Calculated properties

When sigma-AlTa2 is calculated with Meep, on r²SCAN, the extinction ratio of the wire grid at 365 nm is 29.3 dB and the wire grid polarizer transmission (365 nm) is 66 %.
When Al5Ga5OsRu4 (I4) is calculated with Meep, on r²SCAN, the extinction ratio of the wire grid at 365 nm is 60.8 dB and the wire grid polarizer transmission (365 nm) is 58 %.